{"compound": "ordered AlP0.75As0.25", "space_group": "P-4m2", "method": "SevenNet-l3i5 (machine-learned potential)", "cell volume V (8 atoms) [Å³]": 171.2, "volume per atom [Å³]": 21.40}
{"compound": "Rb2SiBrCl5", "space_group": "I4mm", "method": "r2SCAN+rVV10", "conventional cell volume (Z = 2) [Å³]": 477.4}